Computed values

r²SCAN predicts that RuO2 in Pa-3 has a unit cell volume of 113.9 Å³, a number of formula units Z of 4 and a volume per atom of 9.490 Å³.
optB88-vdW predicts that BaCa2CuLa in P4/mmm has a unit cell volume of 186.8 Å³, a number of atoms in the cell of 5 and a volume per atom of 37.36 Å³.